{"compound": "Pb(BF4)2", "space_group": "P-4", "system": "wavelength: 1064", "method": "at 1064 nm, r2SCAN carried to HSE06's gap by Miller's rule", "phase-matched effective d at 1064 nm in the best direction [pm/V]": 0.56, "phase-matched d²/n³ at 1064 nm [pm²/V²]": 0.10, "powder's d at 1064 nm [pm/V]": 0.52, "largest d for like polarisations at 1064 nm [pm/V]": 0.71}